DFT results

Formula; Space group; Case; Functional; Remark; Result
BaF4Zn; Cmc21, #36; lithium incorporated on the zinc sublattice; r2SCAN with HSE06 band edges; further charges may be stable; emission linewidth at 300 K for electron capture by the 0 charge state 0.83 eV
R3m MoS2(0001) on Pm-3m TlBr(110); -; -; r2SCAN+rVV10; -; "work of separation 0.33 J/m²; shortest interatomic distance across the interface 3.55 angstrom; interfacial dipole -0.13 eV"
Al4Fe8U; C2/m, #12; -; DFT-LDA; doubtful; "DOS within ~0.4 eV of EF 1.219 states/eV per atom; spin polarization P close to the Fermi level -16.10 %; maximum atom-resolved spin moment 1.609 μB"
Au3NbSe2Te2; Cmm2, #35; -; HSE06 with spin–orbit coupling; -; intrinsic S at 900 K 600 μV K⁻¹
CuLuS2; P3m1, #156; -; DFT (r2SCAN); signs depend on the cell's orientation; "bare electronic contribution to r33 3.33 pm/V; bare electronic contribution to r22 -0.16 pm/V; bare electronic contribution to r51 -0.65 pm/V; bare electronic contribution to r13 -0.63 pm/V"
Rb4Sm3NpS8; R-3m; -; r2SCAN+rVV10; -; "effective mass of conduction electrons within the a–b plane 0.50 m0; me* along c 0.74 m0"
Pd9Ni2Se; P4/mmm; -; hybrid DFT (HSE06); -; calculated band-gap energy 0.00 eV
half-Heusler PtSnZr; -; -; DFT (r2SCAN); -; "max. thickness-shear k² 0.0 %; maximum effective transverse piezoelectric coefficient e31,f 0.02 C/m2; largest piezoelectric energy harvesting (PEH) figure of merit 0 GPa"
Rb3Tl4Br7; Cmmm; -; r2SCAN+rVV10; -; net spin moment 0.00 Bohr magnetons per atom
CaFeRhGe2; I-4m2; -; DFT (r2SCAN); -; max. atomic-sphere spin moment ms 2.69 μB
AlPd2SbZr2; I-42d, #122; -; DFT (r2SCAN); -; B0 128 GPa
Be2F5Rb; C2, #5; +1.5% [010]/[100] shear strain; hybrid DFT (HSE06); -; calculated minimum direct band gap 9.619 eV